Calculated properties

Tl2Se2O5 (P1) by r2SCAN → ΔE$_{f}$ -0.9 eV atom⁻¹
wurtzite BeSe by RPA@r2SCAN → ΔE$_{f}$ -1.0 eV atom⁻¹
NaAsI$_{4}$ (C2/c, #15) by r2SCAN+rVV10 → ΔE$_{f}$ -0.6 eV atom⁻¹
ScCo$_{3}$B$_{2}$ (P6/mmm, #191) by PBEsol → ΔE$_{f}$ -0.6 eV atom⁻¹
In$_{2}$C (P2/m, #10) by r2SCAN → ΔE$_{f}$ 0.0 eV atom⁻¹
In7P5As2 (I-4m2) by PBEsol → ΔE$_{f}$ -0.2 eV atom⁻¹
CaPdGa (Pnma) by r2SCAN → ΔE$_{f}$ -0.8 eV atom⁻¹
CsPb(BF$_{4}$)Cl$_{2}$ (P$\bar{4}$m2, #115) by r2SCAN → ΔE$_{f}$ -2.6 eV atom⁻¹
GdSiO3(OH) (P21/c) by r2SCAN → ΔE$_{f}$ -2.9 eV atom⁻¹
Rh$_{3}$Ni (P$\bar{6}$m2, #187) by HSE06 (remark: not the ground state; doubtful: it includes the strain energy of another functional's geometry) → ΔE$_{f}$ 0.2 eV atom⁻¹
Cu$_{2}$MnAlO$_{4}$ (P$\bar{3}$m1, #164) by MS-PBEl (remark: doubtful: it includes the strain energy of another functional's geometry) → ΔE$_{f}$ -1.6 eV atom⁻¹
CaPdSi (P4/nmm) by HSE06 → ΔE$_{f}$ -0.7 eV atom⁻¹
C$_{16}$H$_{22}$ORu (P$\bar{1}$, #2) by r2SCAN+rVV10 → ΔE$_{f}$ -0.1 eV atom⁻¹
VFeCoNi (Pmmm, #47) by LDA → ΔE$_{f}$ -0.2 eV atom⁻¹
TaNbMo$_{2}$ (C2/m, #12) by HSE06 → ΔE$_{f}$ -0.1 eV atom⁻¹
InGa$_{6}$N$_{7}$ (R3, #146) by r2SCAN → ΔE$_{f}$ -0.5 eV atom⁻¹
NaZnBe$_{2}$F$_{8}$ (C2/m, #12) by r2SCAN → ΔE$_{f}$ -2.9 eV atom⁻¹
RhCoPd2As2 (P-4m2) by AM05 (remark: doubtful: it includes the strain energy of another functional's geometry) → ΔE$_{f}$ -0.4 eV atom⁻¹
KSrLaCl6 (P-31c) by r2SCAN+rVV10 → ΔE$_{f}$ -2.7 eV atom⁻¹
YTa$_{3}$O$_{6}$ (P6$_{3}$22, #182) by r2SCAN → ΔE$_{f}$ -3.0 eV atom⁻¹
IrO(AsO$_{4}$) (C2/c, #15) by r2SCAN+rVV10 → ΔE$_{f}$ -1.0 eV atom⁻¹
ZrMoGa$_{3}$ (Pmma, #51) by r2SCAN → ΔE$_{f}$ -0.3 eV atom⁻¹
Ta$_{4}$CoC$_{2}$ (Cmcm, #63) by r2SCAN → ΔE$_{f}$ -0.6 eV atom⁻¹
CuSbSe (P2$_{1}$3, #198) by r2SCAN → ΔE$_{f}$ -0.1 eV atom⁻¹
Rb2NiPd2O6 (C2/m) by r2SCAN+U → ΔE$_{f}$ -1.1 eV atom⁻¹
Rb3Pr3ZrS8 (R-3m) by r2SCAN+rVV10 → ΔE$_{f}$ -2.0 eV atom⁻¹
Sr$_{3}$ZnO$_{4}$ (Amm2, #38) by MACE-MPA-0 (machine-learned potential) → ΔE$_{f}$ -2.4 eV atom⁻¹
Ti$_{2}$IrZn (Cmcm, #63) by r2SCAN → ΔE$_{f}$ -0.6 eV atom⁻¹
Li2SnGeSe4 (I-42m) by r2SCAN → ΔE$_{f}$ -0.8 eV atom⁻¹
Pd4Sn (Cmmm) by r2SCAN → ΔE$_{f}$ -0.3 eV atom⁻¹
Au2ScRuO6 (Pn-3) by r2SCAN → ΔE$_{f}$ -1.3 eV atom⁻¹
TiMnTe$_{4}$ (P$\bar{3}$m1, #164) by r2SCAN+rVV10 → ΔE$_{f}$ -0.6 eV atom⁻¹